HSE06 run on BaMg2Ga2N4 (Cm) finished: cell volume V (Z = 2) = 239.4 Å³